First-principles data

r2SCAN run on Cs3K2Al3TiF18 (Cm) finished: conventional cell volume (54 atoms) = 1045 Å³, volume per atom = 19.35 Å³
r2SCAN run on GaPdCoSc (F-43m) finished: unit cell volume = 237.8 Å³, number of atoms in the cell = 16
MACE-MPA-0 (machine-learned potential) run on Au3Pt (Pmmm) finished: cell volume V = 69.41 Å³, number of atoms in the cell = 4, volume per atom = 17.35 Å³
SevenNet-l3i5 (machine-learned potential) run on NbIr (P4/mmm) finished: unit-cell volume = 32.42 Å³, number of formula units Z = 1, volume per atom = 16.21 Å³
rev-vdW-DF2 run on Al2S2Se (C2/m) finished: cell volume = 423.2 Å³, number of formula units Z = 4
r2SCAN run on Ag3Rb2CsAs2 (R-3m) finished: unit cell volume (hexagonal axes, 24 atoms) = 741.3 Å³
r2SCAN run on Ca2Ir3CuSi4 (P-4m2) finished: cell volume (10 atoms) = 166.6 Å³, volume per atom = 16.66 Å³
r2SCAN run on MoNi3Pd4 (P-4m2) finished: volume of the conventional unit cell (8 atoms) = 106.8 Å³, volume per atom = 13.34 Å³
PBE run on InAgTe2 (R3m) finished: conventional cell volume (hexagonal axes) = 423.1 Å³, number of atoms in the cell = 12
r2SCAN run on NpNa5S5 (C2/m) finished: volume of the conventional unit cell = 534.4 Å³, number of atoms in the cell = 22, volume per atom = 24.29 Å³
PBE run on MoNbN2 (Pmm2) finished: cell volume = 42.16 Å³, number of formula units Z = 1, volume per atom = 10.54 Å³
HSE06 run on LiO3 (Imm2) finished: unit cell volume (Z = 2) = 75.86 Å³
r2SCAN run on Ti3FeRbO8 (Cm) finished: unit cell volume (26 atoms) = 365.6 Å³
PBE run on Ti2IrCu (P4/mmm) finished: unit cell volume (Z = 1) = 58.82 Å³, volume per atom = 14.71 Å³
HSE06 run on BiYO2Se (Cmcm) finished: unit-cell volume = 357.1 Å³, number of atoms in the cell = 20
AM05 run on Sr4SbBiO (I4mm) finished: conventional cell volume = 432.0 Å³, number of formula units Z = 2
r2SCAN run on Hg2RbKCs2Te2 (P4222) finished: unit-cell volume = 672.3 Å³, number of atoms in the cell = 16
r2SCAN run on TiSnSi2O8 (Cmmm) finished: unit-cell volume = 227.2 Å³, number of formula units Z = 2
PBE run on Ti3Si3S2O2 (C2) finished: volume of the conventional unit cell (20 atoms) = 294.1 Å³
r2SCAN run on KHI2 (R-3m) finished: cell volume V (hexagonal axes) = 552.3 Å³, number of atoms in the cell = 12
PBEsol run on Hf2GeN (P63/mmc) finished: volume of the conventional unit cell = 119.2 Å³, number of atoms in the cell = 8, volume per atom = 14.90 Å³
rSCAN run on ScAgGa (P-6m2) finished: unit-cell volume = 55.24 Å³, number of atoms in the cell = 3, volume per atom = 18.41 Å³
optB88-vdW run on SnBa3N (Pm-3m) finished: conventional cell volume (5 atoms) = 172.0 Å³
SevenNet-0+D3(BJ) (machine-learned potential) run on paraelectric NbLiO3 (R-3c) finished: unit cell volume (hexagonal axes, Z = 6) = 326.2 Å³, volume per atom = 10.87 Å³